Simulation summary

crystal; symmetry; case; method; remark; result; experiment
NaRb3Te6U2; No. 12; -; r2SCAN+rVV10; -; theoretical band gap 0.00 eV; -
tetragonal Zr3GeO8(103)/tetragonal CuAlS2(101) heterojunction; -; -; r2SCAN+rVV10 with HSE06 band edges; -; "valence offset (film less substrate) -2.82 eV; conduction offset (film less substrate) -0.239 eV"; -
Br6KMnNa2; No. 1; -; r2SCAN+U+rVV10; -; site moments (Mn) 4.04 μB; -
La2C3; I-43d; -; r2SCAN meta-GGA; -; theoretical band gap 0.00 eV; band gap = 0 eV (a metal, no gap)
Fe5Ti4Zn; No. 123; -; r2SCAN meta-GGA; -; "nearest neighbours (Fe–Zn) 2.55 Å; nearest neighbours (Ti–Fe) 2.60 Å"; -
In2NiTb; No. 63; -; r2SCAN meta-GGA; -; resistivity times mean free path along worst axis 25.1 ×10⁻¹⁶ Ω m²; -
Sc8Te; No. 139; -; r2SCAN meta-GGA; -; "field gradient Vzz (Te) -3.96 ×10²¹ V/m²; field gradient's asymmetry (Te) 0.00"; -
IrMg2Si; No. 194; -; r2SCAN meta-GGA; -; "states at the Fermi level per eV per atom of its element (Ir 5d) 0.23; states at the Fermi level per eV per atom of its element (Si 3p) 0.27"; -
CoFeRh2; No. 123; -; r2SCAN with spin–orbit coupling; -; "orbital moments (spins along c, Co) 0.070 μB; orbital moments (spins along a, Co) 0.075 μB"; -
AgAlLa2S5; No. 36; -; r2SCAN meta-GGA; -; mean longitudinal polar phonon 32 meV; -
CaF5Fe; No. 14; -; r2SCAN+U; -; "rms displacement at 298 K (F, a) 0.135 Å; rms displacement at 298 K (F, b) 0.136 Å; rms displacement at 298 K (F, c) 0.133 Å"; -
LaPd4Zn6; P-6m2; -; r2SCAN meta-GGA; -; "field gradient Vzz (La) -8.41 ×10²¹ V/m²; field gradient's asymmetry (La) 0.00; quadrupole coupling size (La) 41.9 MHz; highest NQR line (La) 8.98 MHz"; -
As2CaO8Zn2; No. 2; -; r2SCAN meta-GGA; -; "field gradient Vzz (Ca) -1.84 ×10²¹ V/m²; field gradient's asymmetry (Ca) 0.87; quadrupole coupling size (Ca) 1.82 MHz; highest NQR line (Ca) 0.358 MHz"; -
CaO8S2Sr; No. 164; -; r2SCAN meta-GGA; -; "field gradient Vzz (Sr) -6.95 ×10²¹ V/m²; field gradient's asymmetry (Sr) 0.00; quadrupole coupling size (Sr) 51.3 MHz; highest NQR line (Sr) 8.55 MHz; field gradient Vzz (Ca) -2.75 ×10²¹ V/m²; field gradient's asymmetry (Ca) 0.00"; -
AgMg4Sc3; No. 123; (110) surface plane, thickness t = 7.4 Å; SevenNet-l3i5 (machine-learned potential); -; surface energy 0.80 J/m2; -
Cu2SnO3; Imm2; -; r2SCAN meta-GGA; -; "colour CIELAB (L*) 52; colour CIELAB (a*) -1; colour CIELAB (b*) 8; colour CIELAB (C*) 8"; -
nickel chromate (NiCrO4); No. 63; 300 K; r2SCAN+U; -; "lattice thermal conductivity (a) 15 W/(m K); lattice thermal conductivity (b) 11 W/(m K); lattice thermal conductivity (c) 12 W/(m K)"; -
Al-Hf-O glass (cation ratio Al:Hf = 60:40); -; -; r2SCAN+rVV10; a learned potential made the glass; "Cahill-Pohl minimum thermal conductivity at 300 K 1.1 W/(m K); Cahill-Pohl minimum thermal conductivity at high temperature 1.4 W/(m K); longitudinal speed of sound 5.95 km/s; transverse speed of sound 3.15 km/s"; -
C20H12FeN8Pd; No. 2; -; r2SCAN with spin–orbit coupling; -; undoped carriers of each sign (900 K) 5.4e+16 per cm³; -
BaPd5; No. 191; -; r2SCAN meta-GGA; metallic, and in good metals electrons carry most of the heat; "electronic thermal conductivity by Wiedemann Franz at 300 K 27 W/(m K); bulk over shear modulus 2.68; longitudinal sound speed 4.18 km/s; transverse sound speed 2.08 km/s; mean sound speed 2.34 km/s; Debye temperature 259 K; minimum lattice thermal conductivity 0.64 W/(m K)"; -
As2Co2O8Sr; No. 2; -; r2SCAN+U; -; theoretical band gap 3.17 eV; -
Ge2Pd2SeTe; No. 4; -; DFT (PBEsol); -; energy of formation -0.37 eV/atom; -
Al2GeTe; I-42d; -; r2SCAN with spin–orbit coupling; -; undoped Seebeck coefficient with scattering by density of states (900 K) -80 μV/K; -
ClGdHf3O23Ti8; No. 1; -; HSE06 hybrid DFT; -; theoretical band gap 4.56 eV; -
La3O7W; No. 11; -; r2SCAN+U; has imaginary modes; "most imaginary phonon frequency -37 cm-1; highest phonon frequency 806 cm-1"; -
CdCl2OPb; No. 14; -; r2SCAN meta-GGA; -; "rms displacement at 298 K (O, a) 0.124 Å; rms displacement at 298 K (O, b) 0.125 Å; rms displacement at 298 K (O, c) 0.106 Å; rms displacement at 298 K (Cl, a) 0.147 Å; rms displacement at 298 K (Cl, b) 0.155 Å; rms displacement at 298 K (Cl, c) 0.149 Å"; -
HfIr4Ti3Y2; No. 21; -; PET-OMat-S (machine-learned potential); -; "shear modulus (Hill average) 35.22 GPa; Young's modulus (Hill average) 97.55 GPa; highest zone-centre vibration of the computed cell 311.4 cm⁻¹; energy of mixing from YTi2Ir2 and YHf2Ir2 in the I4/mmm structure 11.28 meV/atom; Poisson's ratio (Hill average) 0.385; longitudinal speed of sound in a polycrystal 4.230 km/s"; -
Mg7Pd2Zn; No. 156; -; r2SCAN meta-GGA; -; "unscreened plasma energy of free electrons 6.11 eV; least unscreened plasma energy over polarisations 5.73 eV; lowest plasmon 10.32 eV; plasmonic quality −ε1/ε2 at 633 nm 0.89; sunlight absorbed by an opaque piece 20 %; daylight through a 10 nm film 28 %"; -
Al2LaNi2; No. 70; -; r2SCAN meta-GGA; -; "width of hyperbolic range 0.00 eV; mean interband ε2 from 800 to 2500 nm 39"; -
Ti3O5; P2/c; -; r2SCAN+U; -; distance to the next valence band of its spin 0.00 eV; -
GaSnTi2; No. 119; -; HSE06 hybrid DFT; -; "density of states within about 0.2 eV of the Fermi level 0.459 states/eV per atom; mean Fermi velocity 4.727 10⁵ m/s; shear modulus (Hill average) 73.85 GPa; Young's modulus (Hill average) 184.7 GPa; elastic constant C11 206.5 GPa; elastic constant C12 123.6 GPa"; -
CoLa2MgSr; No. 123; -; r2SCAN meta-GGA; -; "nearest neighbours (La–Co) 2.68 Å; nearest neighbours (Mg–Co) 2.73 Å; nearest neighbours (Sr–Mg) 3.79 Å"; -